Calculated properties

DFT-PBEsol gives tetragonal In5GaBi6 (P-4m2) a cell volume (Z = 1) of 341.9 Å³.
MACE-MPA-0 (machine-learned potential) predicts that AlInN2 (R-3m) has a cell volume (hexagonal axes) of 128.7 Å³ and a number of atoms in the cell of 12.
DFT-PBEsol predicts that monoclinic Al2InB3N6 (Cm) has a cell volume (Z = 2) of 234.3 Å³.
PET-OMATPES (a learned potential that was trained on r2SCAN), at its own relaxed structure and not DFT's predicts that Fe3Al2Si4 (Cmcm) has a cell volume (36 atoms) of 438.1 Å³ and a volume per atom of 12.17 Å³.
B3LYP gives orthorhombic Sn12Ge11OsO48 (Cmmm) a cell volume of 1581 Å³, a number of formula units Z of 2 and a volume per atom of 10.98 Å³.
DFT (r2SCAN) predicts that rhombohedral CsReF6 (R-3) has a cell volume (hexagonal axes) of 442.6 Å³ and a number of formula units Z of 3.
SevenNet-l3i5 (machine-learned potential) gives ZrMn6GaSi5 (P-6m2) a cell volume (13 atoms) of 165.9 Å³.
vdW-DF-C09 predicts that orthorhombic Sr2Zn4AlGaGe2 (Amm2) has a cell volume of 395.8 Å³ and a number of formula units Z of 2.
MS2 predicts that CuAu-ordered InGaSb2 has a cell volume of 125.2 Å³ and a number of formula units Z of 1.
DFT (r2SCAN) gives Cs2Rb2BaSrTh2O8 (C2/m) a cell volume of 665.6 Å³ and a number of formula units Z of 2.
DFT-PBEsol gives tetragonal LiGa2Ge (P4/mmm) a cell volume of 65.52 Å³ and a number of atoms in the cell of 4.
DFT (r2SCAN) predicts that InAl3As3P (Pm) has a cell volume of 188.1 Å³ and a number of atoms in the cell of 8.